Computed values

| formula | symmetry | functional | result |
|---|---|---|---|
| rhombohedral Cd3Zn2S4Se | R3m, No. 160 | SG4 | cell volume V (hexagonal axes, 30 atoms) 692.6 Å³ |
| orthorhombic inverse perovskite Sr3SiO | - | GGA-PBEsol | unit cell volume 501.0 Å³; number of atoms in the cell 20 |
| monoclinic intermetallic Nb3ReAu2 | P2/m, No. 10 | r²SCAN | unit-cell volume (Z = 2) 205.9 Å³ |
| monoclinic Sc4AlSeS2 | P2/m, No. 10 | r²SCAN | unit cell volume 155.8 Å³; number of formula units Z 1; volume per atom 19.47 Å³ |
| TlCl | Pm-3m | PBE+SOC | cell volume V (Z = 1) 58.89 Å³; volume per atom 29.45 Å³ |
| triclinic mercury tin fluoride Hg5Sn2F12 | P-1, No. 2 | r2SCAN+rVV10 | unit-cell volume (19 atoms) 316.0 Å³; volume per atom 16.63 Å³ |
| Ag2HgGeSe2Te2 | P1 | GGA-PBEsol | unit cell volume 462.1 Å³; number of atoms in the cell 16; volume per atom 28.88 Å³ |
| cubic barium cadmium ruthenium oxide Ba2CdRuO6 | Fm-3m, No. 225 | r²SCAN | unit cell volume 572.8 Å³; number of atoms in the cell 40 |
| trigonal yttrium iridium iodide Y2IrI2 | P-3m1, No. 164 | LDA | unit cell volume (5 atoms) 145.6 Å³; volume per atom 29.11 Å³ |
| monoclinic zirconium titanium vanadium sulfide ZrTiVS6 | Cm, No. 8 | rVV10 | unit cell volume (Z = 2) 363.3 Å³; volume per atom 20.18 Å³ |
| Lu2Sc4Zn5Si | C2/m | MACE-MPA-0 (machine-learned potential) | cell volume (24 atoms) 461.4 Å³; volume per atom 19.22 Å³ |
| tetragonal Rb2Cd2H4ClF | I4/mmm, No. 139 | r2SCAN+SOC | unit-cell volume 356.3 Å³; number of atoms in the cell 20 |
| triclinic copper zinc nickel oxide CuZn3Ni36O40 | P-1, No. 2 | r2SCANh | unit cell volume (Z = 1) 725.6 Å³ |
| trigonal gallium aluminum arsenide GaAlAs2 | P3m1, No. 156 | LDA | volume of the conventional unit cell (4 atoms) 89.06 Å³ |
| orthorhombic cesium lithium sulfide CsLiS2 | Imm2, No. 44 | AM05 | volume of the unit cell 285.0 Å³; number of formula units Z 2 |
| tetragonal Cs2PdI2Cl4 | I4/mmm, No. 139 | r²SCAN | volume of the unit cell (18 atoms) 604.4 Å³ |